DFT results

| crystal | space group | functional | vibrational entropy (50 K) [J/(mol K)] | vibrational entropy (100 K) [J/(mol K)] | vibrational entropy (200 K) [J/(mol K)] | vibrational entropy (298 K) [J/(mol K)] | vibrational entropy (600 K) [J/(mol K)] | vibrational entropy (1000 K) [J/(mol K)] |
|---|---|---|---|---|---|---|---|---|
| ScGaS3 | Pnma, orthorhombic | r2SCAN | 11.5 | 39.0 | 94.0 | 136.0 | 217.5 | 280.0 |